{"compound": "Ag5Mn2Sb", "space_group": "#139", "system": "fixed Pd5Mn2Sb cell", "method": "DFT-PBEsol", "near-Fermi-level density of states (DOS, window half-width ≈ 0.2 eV) [states/eV per atom]": 0.634, "max. atomic spin moment ms [Bohr magnetons]": 3.571}
{"compound": "MgLu3O", "space_group": "#221", "system": "+2% biaxial strain parallel to (111)", "method": "DFT-PBEsol", "near-Fermi-level density of states (DOS, window half-width ≈ 0.2 eV) [states/eV per atom]": 0.546, "strain energy per atom [meV per atom]": 8.477, "direction-averaged in-plane stress σip (positive for tension) [GPa]": 3.321}
{"compound": "TaNb9", "space_group": "P4/mmm", "system": "(110) surface, 4.6 Å film", "method": "DFT-PBEsol", "near-Fermi-level density of states (DOS, window half-width ≈ 0.2 eV) [states/eV per atom]": 1.153}
{"compound": "NiSe2", "space_group": "#164", "method": "r2SCAN+rVV10", "near-Fermi-level density of states (DOS, window half-width ≈ 0.2 eV) [states/eV per atom]": 0.435, "average band velocity magnitude at EF [10⁵ m/s]": 4.938}
{"compound": "Sc4Co2Cu", "space_group": "R-3m", "method": "DFT (LDA)", "near-Fermi-level density of states (DOS, window half-width ≈ 0.2 eV) [states/eV per atom]": 0.745}
{"compound": "LaHg3Al", "space_group": "#107", "system": "+1% (001) biaxial strain, out-of-plane dimension fixed", "method": "HSEsol", "near-Fermi-level density of states (DOS, window half-width ≈ 0.2 eV) [states/eV per atom]": 0.331}
{"compound": "V4AgAlC2", "space_group": "#187", "method": "MS2", "near-Fermi-level density of states (DOS, window half-width ≈ 0.2 eV) [states/eV per atom]": 0.574}
{"compound": "Nb2WCo4Ag", "space_group": "#47", "method": "TM", "near-Fermi-level density of states (DOS, window half-width ≈ 0.2 eV) [states/eV per atom]": 0.906}
{"compound": "YB2C (0 1 0)", "space_group": "#55", "system": "13.6 Å slab", "method": "DFT-r2SCAN", "near-Fermi-level density of states (DOS, window half-width ≈ 0.2 eV) [states/eV per atom]": 0.226}
{"compound": "Sc3NiIn2", "space_group": "#123", "method": "DFT-r2SCAN", "near-Fermi-level density of states (DOS, window half-width ≈ 0.2 eV) [states/eV per atom]": 0.525, "degree of spin polarisation around EF [%]": 11.62, "max. atomic spin moment ms [Bohr magnetons]": 0.415, "free-carrier plasma energy averaged over all directions [eV]": 4.286, "in-plane Drude plasma frequency [eV]": 4.457, "ħω_p,c [eV]": 3.923}
{"compound": "ScAl2Si (1 0 0)", "space_group": "#119", "system": "3.9 Å slab", "method": "DFT-HSE06", "near-Fermi-level density of states (DOS, window half-width ≈ 0.2 eV) [states/eV per atom]": 0.591}
{"compound": "TaSe2", "space_group": "R-3m", "system": "+1% biaxial strain in the (0001) plane", "method": "optB88-vdW", "near-Fermi-level density of states (DOS, window half-width ≈ 0.2 eV) [states/eV per atom]": 0.620, "average band velocity magnitude at EF [10⁵ m/s]": 4.373, "strain energy per atom [meV per atom]": 2.266, "direction-averaged in-plane stress σip (positive for tension) [GPa]": 1.431}
{"compound": "Pb2HgSSe2", "space_group": "#44", "method": "DFT-r2SCAN", "near-Fermi-level density of states (DOS, window half-width ≈ 0.2 eV) [states/eV per atom]": 0.070}
{"compound": "TiVMo2O6", "space_group": "R3", "method": "SOGGA", "remark": "doubtful: the run may have ended in a false, metastable or unconverged electronic or spin state", "near-Fermi-level density of states (DOS, window half-width ≈ 0.2 eV) [states/eV per atom]": 0.813, "max. atomic spin moment ms [Bohr magnetons]": 0.790}
{"compound": "NiAu3In2", "space_group": "#164", "method": "DFT-HSE06", "near-Fermi-level density of states (DOS, window half-width ≈ 0.2 eV) [states/eV per atom]": 0.258}
{"compound": "PdNi8", "space_group": "#139", "method": "PBEsol+SOC", "near-Fermi-level density of states (DOS, window half-width ≈ 0.2 eV) [states/eV per atom]": 1.690, "max. atomic spin moment ms [Bohr magnetons]": 0.661, "max. abs. orbital moment on a single atom [Bohr magnetons]": 0.053}
{"compound": "Cu2GeSe2Te", "space_group": "#44", "method": "DFT-PBEsol", "near-Fermi-level density of states (DOS, window half-width ≈ 0.2 eV) [states/eV per atom]": 0.089, "Voigt–Reuss–Hill shear modulus [GPa]": 27.47, "aggregate Young's modulus Y (VRH) [GPa]": 72.46, "Hill-averaged Poisson ratio": 0.319, "isotropic aggregate VP [km/s]": 4.176, "polycrystalline transverse sound velocity [km/s]": 2.154}
{"compound": "Ni7Cu2 (10-10)", "space_group": "#189", "system": "17.6 Å slab", "method": "DFT-r2SCAN", "near-Fermi-level density of states (DOS, window half-width ≈ 0.2 eV) [states/eV per atom]": 0.947, "degree of spin polarisation around EF [%]": -67.63, "max. atomic spin moment ms [Bohr magnetons]": 0.837}
{"compound": "Ta2W5", "space_group": "#166", "method": "DFT-r2SCAN", "near-Fermi-level density of states (DOS, window half-width ≈ 0.2 eV) [states/eV per atom]": 0.360, "Voigt–Reuss–Hill shear modulus [GPa]": 125.3, "aggregate Young's modulus Y (VRH) [GPa]": 328.0, "c11 [GPa]": 451.1, "c12 [GPa]": 196.7, "c13 [GPa]": 214.9}
{"compound": "hcp Cd", "space_group": "#194", "method": "DFT-HSE06", "near-Fermi-level density of states (DOS, window half-width ≈ 0.2 eV) [states/eV per atom]": 0.189, "average band velocity magnitude at EF [10⁵ m/s]": 16.18}
{"compound": "BaLaAuO4", "space_group": "#107", "method": "DFT-r2SCAN", "near-Fermi-level density of states (DOS, window half-width ≈ 0.2 eV) [states/eV per atom]": 0.383}
{"compound": "Ti4C2SbP", "space_group": "#187", "method": "DFT-PBEsol", "near-Fermi-level density of states (DOS, window half-width ≈ 0.2 eV) [states/eV per atom]": 0.487, "Voigt–Reuss–Hill shear modulus [GPa]": 98.64, "aggregate Young's modulus Y (VRH) [GPa]": 248.1, "c11 [GPa]": 272.3, "c12 [GPa]": 124.1, "c13 [GPa]": 107.4}
{"compound": "Zr2Mo2CN3", "space_group": "Cmmm", "system": "on the lattice of Zr2Nb2CN3", "method": "SCAN", "near-Fermi-level density of states (DOS, window half-width ≈ 0.2 eV) [states/eV per atom]": 0.525}
{"compound": "PdAuNiSn", "space_group": "#156", "system": "fixed InAuNiSn cell", "method": "SCAN+rVV10", "near-Fermi-level density of states (DOS, window half-width ≈ 0.2 eV) [states/eV per atom]": 0.485, "average band velocity magnitude at EF [10⁵ m/s]": 4.837}